Simulation summary

MgO (P4_2/mnm)
functional: r2SCAN
volume of the unit cell: 98.34 Å³
number of formula units Z: 4
volume per atom: 12.29 Å³

haydeeite (Cu3MgO6H6Cl2)
functional: rVV10
volume of the unit cell (Z = 1): 198.7 Å³
volume per atom: 11.04 Å³

Hf2ScLu3C4 (C2)
functional: PET-MAD-S 1.6 (machine-learned potential)
volume of the unit cell: 326.4 Å³
number of atoms in the cell: 20

Ga2Te3 (Imm2)
functional: PBEsol
volume of the unit cell: 306.3 Å³
number of formula units Z: 2
volume per atom: 30.63 Å³

TaBiC2 (P3m1)
functional: PET-MAD-S 1.6 (machine-learned potential)
volume of the unit cell (Z = 2): 143.2 Å³

Nb5Hf (P2/m)
functional: PET-OMat-S (machine-learned potential)
volume of the unit cell (6 atoms): 113.4 Å³
volume per atom: 18.90 Å³

AlNaTeS (Cc)
functional: r2SCAN+rVV10
volume of the unit cell (16 atoms): 431.0 Å³
volume per atom: 26.94 Å³

NdPaC2 (R-3m)
functional: HSE06
volume of the unit cell (hexagonal axes, Z = 3): 210.4 Å³
volume per atom: 17.53 Å³